Computed values

MoW$_{3}$Te$_{6}$Se$_{2}$ [P$\bar{6}$m2, No. 187], evaluated at temperature T = 600 K
functional: r2SCAN+rVV10
cubic forces at classical thermal displacements percent of harmonic: 19
four phonon percent of heat carrying phonons scattering: 6
tunnelling percent of conductivity: 1

PtSn$_{2}$HfTe$_{8}$ [P2/m, No. 10]
functional: r2SCAN+D3(BJ)
density of states within about 0.4 eV of the Fermi level: 0.352 states/eV per atom

CoTe$_{7}$S$_{8}$O$_{32}$ [P1, No. 1]
functional: r2SCAN meta-GGA
bulk modulus: 28 GPa

USeS [Pnma, No. 62]
functional: r2SCAN meta-GGA
site moments (U): 1.93 μB
site moments (Se): -0.08 μB
site moments (S): -0.06 μB

Zn$_{4}$Au$_{4}$Ge [I4/mmm, No. 139], same cell size and shape as Au$_{4}$Ag$_{4}$Ge
functional: DFT-LDA
density of states within about 0.2 eV of the Fermi level: 0.279 states/eV per atom

TiSrKF$_{6}$ [Imma, No. 74]
functional: r2SCAN+U
hole mass (along a): 43 m_e

(201) PdEuKO$_{3}$ surface [C2/m, No. 12], top layer O, then Eu
functional: r2SCAN meta-GGA
moment within spheres of topmost atoms (Eu): 6.14 μB

4H-carborundum, boron incorporated on the silicon sublattice complexed with phosphorus incorporated on the silicon sublattice
functional: HSE06 hybrid DFT
net spin moment (charge 0): 0 μB